Computed values

Q: What does r2SCAN+rVV10 give for AlOBr (space group Pca21)?
A: The formation energy is -2.4 eV per atom.

Task: estimate the DFT-r2SCAN result for hexagonal Ni₄BiSb₃ (space group P6̄m2).
Answer: formation energy -0.2 eV per atom

Q: What does DFT-HSE06 give for AuSiP (space group P63mc)?
A: The formation energy is -0.2 eV per atom.

Task: estimate the PET-OMat-S (machine-learned potential) result for tetragonal Al₃PSb₂ (space group I4̄m2).
Answer: formation energy -0.3 eV per atom

Task: estimate the DFT-r2SCAN result for tetragonal KAu₂As (space group P4/nmm).
Answer: formation energy -0.4 eV per atom

Q: What does DFT-r2SCAN give for hexagonal HfTc₃B₂ (space group P6/mmm)?
A: The formation energy is -0.3 eV per atom.

Q: What does r2SCAN+rVV10 give for monoclinic RhTeCl (space group P2/m) (non-spin-polarized)?
A: The formation energy is -0.4 eV per atom.

Task: estimate the DFT-r2SCAN result for orthorhombic CsZnAlSe₃ (space group P222₁).
Answer: formation energy -1.1 eV per atom

Q: What does DFT-r2SCAN give for trigonal Ir₂AlGe₂ (space group P3̄m1)?
A: The formation energy is -0.4 eV per atom.

Task: estimate the DFT-r2SCAN result for cubic Au₄Zn₃Al₅ (space group P4̄3m).
Answer: formation energy -0.3 eV per atom

Task: estimate the DFT-r2SCAN result for rhombohedral Ti₂CH (space group R3̄m).
Answer: formation energy -0.8 eV per atom

Task: estimate the DFT-r2SCAN result for orthorhombic La₂TiO₄S (space group Imm2).
Answer: formation energy -3.3 eV per atom

Task: estimate the r2SCAN+rVV10 result for tetragonal cesium aluminum chloride (space group P4/n).
Answer: formation energy -2.1 eV per atom

Task: estimate the DFT-HSE06 result for monoclinic Na₄ZnTeO₆ (space group C2).
Answer: formation energy -1.6 eV per atom

Task: estimate the DFT-r2SCAN result for hexagonal KSnP (space group P6₃/mmc).
Answer: formation energy -0.1 eV per atom

Measurements on PbBi6Te10 (R-3m) find a formation enthalpy of -333 kJ/mol (298 K).
Q: What does HSE06+D3 give for rhombohedral PbBi₆Te₁₀ (space group R3̄m)?
A: The formation energy is -0.3 eV per atom.